Simulation summary

* SrAu2In5 (C2/m): DFT (r2SCAN) frequency of the lowest Γ-point optical mode (negative values denote imaginary frequencies) 28.58 1/cm
* Sc3O (P6322): SevenNet-0 (machine-learned potential) frequency of the lowest Γ-point optical mode (negative values denote imaginary frequencies) -235.6 1/cm
* RbBr3 (P-1): hybrid DFT (HSE06) frequency of the lowest Γ-point optical mode (negative values denote imaginary frequencies) 10.11 1/cm
* Rh7Ga (Fm-3m), [001] axis strained uniaxially by +1.6%: GFN1-xTB (tight binding) frequency of the lowest Γ-point optical mode (negative values denote imaginary frequencies) 105.6 1/cm
* Ba2CaWO6 (Fm-3m): DFT (PBEsol) frequency of the lowest Γ-point optical mode (negative values denote imaginary frequencies) -102.1 1/cm
* RhIn2 (Fm-3m): DFT (r2SCAN) frequency of the lowest Γ-point optical mode (negative values denote imaginary frequencies) 142.3 1/cm, electron-phonon mass enhancement parameter λ 0.359, electron mean free path at 300 K 12.28 nm
* CdZn4S3Te2 (R3m): HISS frequency of the lowest Γ-point optical mode (negative values denote imaginary frequencies) 31.11 1/cm
* AgTePSe (R3m): PET-MAD-S 1.6 (machine-learned potential) frequency of the lowest Γ-point optical mode (negative values denote imaginary frequencies) -117.4 1/cm
* ZnGa2SiAs4 (I-42m), +1% equibiaxial strain in (100): PET-OMAD-S (machine-learned potential) frequency of the lowest Γ-point optical mode (negative values denote imaginary frequencies) 74.79 1/cm
* KLiZrF6 (P312): r²SCAN+D3(BJ)-ATM frequency of the lowest Γ-point optical mode (negative values denote imaginary frequencies) 89.94 1/cm, average electronic part of the relative permittivity 1.967, directionally averaged long-wavelength refractive index 1.403, birefringence n∥ − n⊥ relative to the optic axis -0.029
* PbGe (P3m1): DFT (PBEsol) frequency of the lowest Γ-point optical mode (negative values denote imaginary frequencies) 19.03 1/cm
* r-BN (R3m): r²SCAN+rVV10 frequency of the lowest Γ-point optical mode (negative values denote imaginary frequencies) 761.8 1/cm, average lattice thermal conductivity of the isotopically pure crystal at 300 K 327.9 W m⁻¹ K⁻¹
* Be2Zn3S5 (R3m): DFT (r2SCAN) frequency of the lowest Γ-point optical mode (negative values denote imaginary frequencies) 56.53 1/cm, κL perpendicular to c at 300 K 22.49 W m⁻¹ K⁻¹, average lattice thermal conductivity of the isotopically pure crystal at 300 K 20.80 W m⁻¹ K⁻¹
* Li2AgF3 (Immm): PET-MAD-S 1.6 (machine-learned potential) frequency of the lowest Γ-point optical mode (negative values denote imaginary frequencies) -196.5 1/cm
* Ag3AlGa2O6 (C2/m), [001] axis strained uniaxially by +2%: DFT (PBEsol) frequency of the lowest Γ-point optical mode (negative values denote imaginary frequencies) 86.46 1/cm
* RbNaPb2Sb2 (P3m1): DFT (PBEsol) frequency of the lowest Γ-point optical mode (negative values denote imaginary frequencies) 28.04 1/cm
* TaSi2C3 (P3m1), [0001] axis strained uniaxially by -1%: DFT (r2SCAN) frequency of the lowest Γ-point optical mode (negative values denote imaginary frequencies) 98.51 1/cm
* Nb5Si (Cmmm): PET-OMAD-S (machine-learned potential) frequency of the lowest Γ-point optical mode (negative values denote imaginary frequencies) 105.6 1/cm
* MoW3O12 (Pm), +0.8% equibiaxial strain in (001): PET-MAD-S 1.6 (machine-learned potential) frequency of the lowest Γ-point optical mode (negative values denote imaginary frequencies) -144.4 1/cm
* HfPbGe2O8 (P2/m): DFT (r2SCAN) frequency of the lowest Γ-point optical mode (negative values denote imaginary frequencies) 89.92 1/cm, isotropic average of the lattice thermal conductivity tensor at 300 K 13.93 W m⁻¹ K⁻¹, average lattice thermal conductivity of the isotopically pure crystal at 300 K 14.02 W m⁻¹ K⁻¹
* Hf3Fe2Ni (P4/mmm), [100] axis strained uniaxially by +1%: DFT (r2SCAN) frequency of the lowest Γ-point optical mode (negative values denote imaginary frequencies) 67.48 1/cm
* YTl2BiSeS3 (Pm): DFT (PBEsol) frequency of the lowest Γ-point optical mode (negative values denote imaginary frequencies) 33.41 1/cm
* Co3Rh (Pm-3m), lattice parameters set to Ir3Rh values: DFT (PBEsol) frequency of the lowest Γ-point optical mode (negative values denote imaginary frequencies) 38.09 1/cm
* GaAl4PAs4 (Imm2): DFT (LDA) frequency of the lowest Γ-point optical mode (negative values denote imaginary frequencies) 74.64 1/cm
* ZrGaAl2 (I4/mmm), at p = 20 GPa: DFT (PBEsol) frequency of the lowest Γ-point optical mode (negative values denote imaginary frequencies) 103.3 1/cm
* Cd5HgZn2Se8 (P3m1): PET-OMAD-S (machine-learned potential) frequency of the lowest Γ-point optical mode (negative values denote imaginary frequencies) 16.17 1/cm, isotropic average of the lattice thermal conductivity tensor at 300 K 1.515 W m⁻¹ K⁻¹, κL perpendicular to c at 300 K 1.768 W m⁻¹ K⁻¹, κL along the c axis at 300 K 1.009 W m⁻¹ K⁻¹, average lattice thermal conductivity of the isotopically pure crystal at 300 K 1.537 W m⁻¹ K⁻¹
* GeSi5 (I-4m2), at p = 3 GPa: DFT (r2SCAN) frequency of the lowest Γ-point optical mode (negative values denote imaginary frequencies) 112.1 1/cm, isotropic average of the lattice thermal conductivity tensor at 300 K 70.72 W m⁻¹ K⁻¹, κL perpendicular to c at 300 K 76.12 W m⁻¹ K⁻¹, average lattice thermal conductivity of the isotopically pure crystal at 300 K 78.57 W m⁻¹ K⁻¹
* α-Al4SiC4, [1-100] axis strained uniaxially by +1%: DFT (PBEsol) frequency of the lowest Γ-point optical mode (negative values denote imaginary frequencies) 80.53 1/cm
* MgCuZnCdSe4 (I-4), at p = 2 GPa: DFT (r2SCAN) frequency of the lowest Γ-point optical mode (negative values denote imaginary frequencies) 57.46 1/cm
* NiAs-type MgTe (P63/mmc): DFT (PBEsol) frequency of the lowest Γ-point optical mode (negative values denote imaginary frequencies) 93.52 1/cm, average electronic part of the relative permittivity 9.070, directionally averaged long-wavelength refractive index 3.012
* WV3C4 (Amm2), lattice parameters set to WSi3C4 values: DFT (r2SCAN) frequency of the lowest Γ-point optical mode (negative values denote imaginary frequencies) 97.53 1/cm
* YNbSe4 (C2/c): PET-MAD-S 1.6 (machine-learned potential) frequency of the lowest Γ-point optical mode (negative values denote imaginary frequencies) 61.55 1/cm